C<sub>14</sub>H<sub>14</sub>N<sub>8</sub>NiO<sub>2</sub> [P2<sub>1</sub>/c, monoclinic] by r2SCAN+rVV10 → calculated E<sub>g</sub> (1L) 1.99 eV
LaPt<sub>2</sub>B [P6<sub>2</sub>22, hexagonal], (10-10)-oriented surface, terminated by 2 Pt over LaB and, on the other side, terminated by Pt over La<sub>2</sub>B<sub>2</sub> by r²SCAN → averaged surface energy E<sub>surf</sub> 1.52 J/m², average isotropic surface stress (positive = tensile) 1.2 N/m
FeB-type hafnium monosilicide [Pnma, orthorhombic], hole transport by HSE06 + SOC → Seebeck coefficient S at T = 600 K and doping concentration 1e+18 cm⁻³ -30 uV/K, Seebeck coefficient S at T = 600 K and doping concentration 1e+19 cm⁻³ -30 uV/K, Seebeck coefficient S at T = 600 K and doping concentration 1e+20 cm⁻³ -27 uV/K, Seebeck coefficient S at T = 600 K and doping concentration 1e+21 cm⁻³ 19 uV/K
Zn<sub>4</sub>MnTe<sub>4</sub>Se [I-4, tetragonal] by r2SCAN + SOC → magnetocrystalline anisotropy constant 0.012 MJ/m³, magnetocrystalline anisotropy (MCA) 0.020 meV per magnetic atom
cadmium oxide [P6<sub>3</sub>mc, hexagonal] by r²SCAN → m<sub>h</sub>* (ab plane) 1.8 m_0, hole effective mass along the c axis 2.6 m_0
Ba2CdGe2O7 [P-421m], on the lattice of Ba2CuGe2O7 by r²SCAN → average distance from each atom to its closest neighbor 1.932 angstrom, average nearest-neighbor distance at the 4-coordinate Cd site 2.141 angstrom
HfAlSi [Cmcm, orthorhombic] by r²SCAN → ε<sub>2</sub> at 0.5 eV excluding the intraband (Drude) term 59, ε<sub>2</sub> at 0.75 eV excluding the intraband (Drude) term 37, ε<sub>2</sub> at 1 eV excluding the intraband (Drude) term 26, ε<sub>2</sub> at 1.25 eV excluding the intraband (Drude) term 22, ε<sub>2</sub> at 1.5 eV excluding the intraband (Drude) term 22, ε<sub>2</sub> at 2 eV excluding the intraband (Drude) term 24
ε-indium monoselenide by HSE06 + SOC → 600 K conductivity-to-relaxation-time ratio (undoped) 5.4e-05 ×10¹⁸ per Ω m s, 900 K conductivity-to-relaxation-time ratio (undoped) 0.0037 ×10¹⁸ per Ω m s
CuZn (110)/AlN (10−10) interface by r2SCAN+rVV10 (remark: this method failed its lab check) → interfacial cleavage energy 1.79 J/m², W<sub>adh</sub> (upper limit 2 × metal surface energy) 1.79 J/m², Young–Dupré contact angle 84 °
rock-salt hafnium carbide by AM05 → average volume per atom 12.2 Å3/atom
hexagonal indium nitride, under biaxial strain of -4.5% in the (10-10) plane, other dimensions fixed by PET-OMAD-S (machine-learned potential) → strain energy 63.97 meV atom⁻¹, direction-averaged in-plane stress σ<sub>ip</sub> (positive for tension) -16.11 GPa
EuCm(PO4)2 [I-4m2] by r²SCAN → total magnetization 6.99 μB per formula unit, saturation magnetisation μ_0M_s 0.53 T